First-principles data

Compound, Symmetry, Method, Remark, net magnetisation [μB per formula unit]
C₁₈H₂₀CuN₄O₆, P1̄, r2SCAN+rVV10, -, 1.00
hexagonal NbSi₂, -, r²SCAN, -, 0.00
Nb₂Sn₂O₇, I4̄2d, r²SCAN, -, 0.00
NbPd2Cu, P4/mmm, MGGAC, "doubtful: a missing or small moment may come from starting with too little spin, or none", 0.00
Ni2BeZn, P4/mmm, r²SCAN, -, 0.00
MgLiF₃, R3c, GGA-PBE, -, 0.00
CuPt₂Co₂, Imm2, HISS, another spin order may be lower, 4.62
Na3AgPd2Te4, Pmn21, r2SCAN+rVV10, -, 0.00
Cs2NaSb, F-43m, r2SCAN+rVV10, -, 0.00
TlLuS2, R-3m, r²SCAN, -, 0.00
Cs₄NaGeWO₃F₉, R3m, r²SCAN, -, 0.00
Ta₂NaKO₆, I4/mmm, r²SCAN, -, 0.00